SrMo2Si2C (P4/mmm, no. 123) | PBEsol | volume of the conventional unit cell (Z = 1) 97.04 Å³
InGe2TaO8 (I-4m2) | r2SCAN | volume of the conventional unit cell 273.4 Å³ | number of formula units Z 2
Ni5Ge2Si3 (C2/m, no. 12) | MACE-MPA-0 (machine-learned potential) | volume of the conventional unit cell 259.4 Å³ | number of formula units Z 2 | volume per atom 12.97 Å³
HgMg4Te5 (I-4, no. 82) | PET-OMat-S (machine-learned potential) | volume of the conventional unit cell 700.1 Å³ | number of formula units Z 2
Zr2SSe2Te (Cm) | HSE06+D3(BJ) | volume of the conventional unit cell 295.6 Å³ | number of formula units Z 2
InBPSb (P3m1) | LAK | volume of the conventional unit cell (Z = 1) 91.26 Å³
Mg6SSe5 (C2/m, no. 12) | MACE-MPA-0 (machine-learned potential) | volume of the conventional unit cell 487.1 Å³ | number of formula units Z 2
CuAlS2 (Pmc2_1, no. 26) | r2SCAN | volume of the conventional unit cell (8 atoms) 146.8 Å³ | volume per atom 18.35 Å³